{"formula": "FeHfO6Tl2", "sg": "R3, #146", "xc": "r2SCAN+U", "hafnium 5d occupation number per atom": 1.7, "occupied Hf 5d band center relative to the Fermi level [eV]": -5.01, "oxygen 2p occupation number per atom": 5.0, "occupied O 2p band center relative to the Fermi level [eV]": -3.85}